Compound  Symmetry  System  Functional  Remark  Result  expt.
Ni3B2 glass  -  -  r²SCAN  a learned potential made the glass  harmonic heat capacity (500 K) 0.576 J/(g K); harmonic heat capacity (600 K) 0.591 J/(g K)  -
Ag(001) on Si-ended W5Si3(110) (W5Si3 structure)  -  -  r²SCAN+rVV10  -  work of separation 2.02 J/m²; work of adhesion (at most twice the metal's surface energy) 2.02 J/m²; contact angle 56 degrees; spacing 1.89 Å  -
calcium nickel oxide (CaNi2O4)  I41/amd  -  r²SCAN+SOC  -  spin magnetisation 0.29 T  -
YS on c-BN(110)  -  -  r²SCAN with HSE06 band edges  this method failed its lab check  electron barrier 2.04 eV; hole barrier 3.74 eV  -
MnNi3 on SiGe(100)  -  -  r²SCAN with HSE06 band edges  this method failed its lab check  electron barrier 0.72 eV; hole barrier 0.31 eV  -
Hf4TaW3Si4  I-42m  -1.5% biaxial strain in the (001) plane  PBEsol  -  lattice constant a 5.215 Å; lattice constant c 14.46 Å; density 13.17 g/cm³; mean distance to the nearest neighbour 2.647 Å; shortest distance from Hf to its first shell of neighbours 2.694 Å; longest distance from Hf to its first shell of neighbours 2.718 Å  -
SrIrCu intermetallic  Imma  -  r²SCAN  -  sizes of spin moments (with spin-orbit coupling, Ir) 0.25 μB; net spin moment (with spin-orbit coupling) 0.27 μB per formula unit  -
cobalt technetium oxide (CoTcO3)  R32  -  r²SCAN  the magnetic order is undecided  largest atomic moment 2.50 μB; magnetisation 0.00 T  -
magnesite (MgCO3)  R-3c  conduction electrons  HSE06+SOC  -  Seebeck coefficient at 300 K (doping 1e+18 per cm³) -567 μV/K; Seebeck coefficient at 300 K (doping 1e+19 per cm³) -370 μV/K; Seebeck coefficient at 300 K (doping 1e+20 per cm³) -183 μV/K; Seebeck coefficient at 300 K (doping 1e+21 per cm³) -55 μV/K  -
Al3CuIrRhHf3  P-6  -  r²SCAN  -  states at the Fermi level 0.24 per eV per atom  -
ordered CdSe0.5S0.5  P3m1  selenium-on-cadmium antisite defect (SeCd), 1b position, (x, y, z) = (1/3, 2/3, 0.48), growth chemical potentials giving the defect its lowest E_form  r²SCAN+rVV10 with HSE06 band edges  further charges may be stable  formation energy with Fermi level at valence band top (charge +2) 0.72 eV; formation energy with Fermi level at valence band top (charge +1) 0.97 eV; formation energy with Fermi level at valence band top (charge 0) 1.60 eV; formation energy with Fermi level at valence band top (charge -1) 3.21 eV; formation energy with Fermi level at valence band top (charge -2) 4.62 eV  -
Ta8Mo intermetallic  I4/mmm  (101) face, d_slab = 12.3 Å  r²SCAN  -  work function 3.8 eV  -
Hf3RuPd2 intermetallic  P4/mmm  -  HISS  -  density of states within about 0.2 eV of the Fermi level 0.442 states/eV per atom  -
KSb5S8  Pc  on the r2SCAN+rVV10 structure  G₀W₀@r²SCAN  -  computed least direct gap 2.38 eV  optical gap 1.82 eV (crystalline)
CaTe2O5  Pbcn  -  r²SCAN  -  distance to the next valence band 0.00 eV  -
barium thulium copper oxide (Ba2TmCu3O6)  P4/mmm  oxygen interstitial (O_i)  r²SCAN  4f moments left out  binding energy of one added O atom 1.10 eV; volume that one added O atom takes up 0.1 Å³; change of the cell's net moment with one O atom added 0.00 μB; size of the change of volume on adding one O atom 0.1 Å³  -
chromium nickel gallium carbide (Cr4NiGaC2)  P-6m2  -  r²SCAN  -  computed band gap 0.0 eV  -
molybdenum tungsten boride (MoWB)  Cmcm  -  PBEsol  -  computed band gap 0.0 eV  -
MgBa2B2S6  C2/m  -  r²SCAN  -  static dielectric constant 13  -
lead telluride (PbTe)  P63/mmc  uniaxial strain ε = +2% along [0001]  PBEsol  -  reflectance at 589 nm 62.56 %; refractive index at 589 nm 4.951; extinction coefficient at 589 nm 4.181; refractive index at 193 nm 0.567; extinction coefficient at 193 nm 1.903  unstrained PbTe (Fm-3m): refractive index 5.5 (infrared, over 3.5-40 um)
amorphous Hf0.8Al0.2O1.38N0.35/monolayer WSe2 gate stack  -  -  r²SCAN  a learned potential made the glass; this method failed its lab check  insulator density 8.332 g/cm³; insulator's optical permittivity 4.436  -
Zr3Fe2In3  P-62m  -  r²SCAN  -  absorption of a small sphere in water (400 to 700 nm) 13 μm²/μm³; absorption of a small sphere in water (700 to 1350 nm) 4.7 μm²/μm³  -
LaRuIr2Al4 intermetallic  R-3m  -  r²SCAN  -  absorption of a small sphere in water (400 to 700 nm) 18 μm²/μm³; absorption of a small sphere in water (700 to 1350 nm) 5.8 μm²/μm³  -
La2Rh3Ge  R-3m  -  PBEsol  -  net magnetic moment 0.0 μB per atom  -
yttrium hafnium nitride (YHf4N6)  C2/m  -  r²SCAN  -  shear modulus 142 GPa; Young's modulus 347 GPa  -
La2ScCu intermetallic  P4mm  -  HSE06  -  volume 28 Å³ per atom  -
roubaultite (Cu2U3O8(CO3)2(OH)2·4H2O)  -  -  r²SCAN+rVV10  -  elastic constant (C45) 12.3 GPa; elastic constant (C46) 5.3 GPa; elastic constant (C56) 14.1 GPa  -
Sc4HfGa5 intermetallic  P4/mmm  -  r²SCAN  -  permittivity at 633 nm (ε1) 4.1; permittivity at 633 nm (ε2) 17  -
Mg4VPd15 intermetallic  P4/mmm  -  r²SCAN  -  states at the Fermi level 0.89 per eV per atom  -
lanthanum rhodium germanide (La2Rh4Ge3)  Cmce  -  r²SCAN  -  mean interband ε2 from 800 to 2500 nm 39  -
Ca3La3B5O15  P63mc  -  r²SCAN  signs depend on the cell's orientation  ions' part of the Pockels coefficient (r13) 0.22 pm/V; ions' part of the Pockels coefficient (r33) 0.27 pm/V; ions' part of the Pockels coefficient (r51) -0.34 pm/V  -
indium aluminum sulfide (In2AlS4)  I-4  cell parameters taken from In2AlSe4  PBEsol  -  density of states within about 0.2 eV of the Fermi level 0.354 states/eV per atom  -